{"formula": "Pt₃PdSe₈", "sg": "R3̄, #148", "xc": "r²SCAN", "unit-cell volume (hexagonal axes) [Å³]": 712.2, "number of formula units Z": 3}
{"formula": "HgTa₈", "sg": "I4/mmm, #139", "xc": "GGA-PBEsol", "unit-cell volume [Å³]": 321.4, "number of atoms in the cell": 18, "volume per atom [Å³]": 17.86}
{"formula": "ZnCd₂HgO₄", "sg": "Pc, #7", "xc": "r²SCAN", "unit-cell volume [Å³]": 245.4, "number of formula units Z": 2}
{"formula": "RbAsS₂", "sg": "Cc, #9", "xc": "Hartree-Fock", "unit-cell volume (Z = 4) [Å³]": 596.8}